Calculated properties

formula & space group & case & theory & remark & result \\
\hline
Au2Cu & P-1 & - & PET-MAD-S 1.6 (machine-learned potential) & - & mean atomic volume 15.8 A^3/atom \\
Fe2Ni3Ir2 & C2/m & - & r2SCAN meta-GGA & - & Fe 3d partial density of states at the Fermi level per eV per Fe atom 0.46; Ni 3d partial density of states at the Fermi level per eV per Ni atom 0.87; Ir 5d partial density of states at the Fermi level per eV per Ir atom 1.00 \\
C32H28Cl4CuN6O2 & No. 2 & - & r²SCAN+rVV10 & - & formation energy relative to the convex hull 300 meV atom⁻¹; energy of cohesion 4.95 eV per atom; density 1.59 g cm⁻³ \\
SrCu3Sn4O12 & Im-3 & at 600 K & r2SCAN meta-GGA & - & 90% thermal conductivity accumulation frequency 198 cm-1 \\
ZrRuCoGa & No. 216 & - & HSE06 hybrid DFT & doubtful & theoretical E_gap 0.37 eV \\
MnRuIrGe & No. 216 & - & r²SCAN+SOC & - & orbital moment μ_L of Ru with magnetisation parallel to [1 −1 1] -0.020 μB \\
YCo3Ag3 & No. 63 & - & r2SCAN meta-GGA & - & density 8.63 g cm⁻³; formation energy with respect to competing phases 55 meV atom⁻¹; energy of cohesion 3.94 eV per atom \\
Ta4Ni3Te16 & No. 12 & - & r²SCAN+rVV10 & - & average QTAIM charge of Ni -0.02 e; average QTAIM charge of Ta 1.38 e; average QTAIM charge of Te -0.34 e \\